Within r2SCAN+rVV10, 66.7In$_2$O$_3$–33.3SiO$_2$ glass (mol%) (remark: a learned potential made the glass; this method failed its lab check; its conductivities tend to be low) is found to have a thermal conductivity at 100 K from Allen-Feldman theory of 0.402 W/(m K), a thermal conductivity at 150 K from Allen-Feldman theory of 0.515 W/(m K), a thermal conductivity at 200 K from Allen-Feldman theory of 0.590 W/(m K), a thermal conductivity at 250 K from Allen-Feldman theory of 0.641 W/(m K), a thermal conductivity at 400 K from Allen-Feldman theory of 0.721 W/(m K) and a thermal conductivity at 500 K from Allen-Feldman theory of 0.745 W/(m K).
amorphous Si72Y28 oxynitride with 23% N was studied in r2SCAN+rVV10 (remark: a learned potential made the glass; this method failed its lab check; its conductivities tend to be low), where its thermal conductivity at 600 K from Allen-Feldman theory equals 0.971 W/(m K).
Si$_{57}$N$_{43}$ glass (mass density 2.510 g cm⁻³) was studied in r2SCAN+rVV10 (remark: a learned potential made the glass; this method failed its lab check; its conductivities tend to be low), where its thermal conductivity at 100 K from Allen-Feldman theory equals 0.423 W/(m K), its thermal conductivity at 150 K from Allen-Feldman theory equals 0.637 W/(m K), its thermal conductivity at 200 K from Allen-Feldman theory equals 0.786 W/(m K), its thermal conductivity at 250 K from Allen-Feldman theory equals 0.887 W/(m K), its thermal conductivity at 400 K from Allen-Feldman theory equals 1.05 W/(m K) and its thermal conductivity at 500 K from Allen-Feldman theory equals 1.10 W/(m K).
95.3ZrO$_2$–4.7La$_2$O$_3$ glass (mol%) was studied in r2SCAN+rVV10 (remark: a learned potential made the glass; this method failed its lab check; its conductivities tend to be low), where its thermal conductivity at 100 K from Allen-Feldman theory equals 0.488 W/(m K), its thermal conductivity at 150 K from Allen-Feldman theory equals 0.697 W/(m K), its thermal conductivity at 200 K from Allen-Feldman theory equals 0.844 W/(m K), its thermal conductivity at 250 K from Allen-Feldman theory equals 0.946 W/(m K), its thermal conductivity at 400 K from Allen-Feldman theory equals 1.10 W/(m K) and its thermal conductivity at 500 K from Allen-Feldman theory equals 1.15 W/(m K).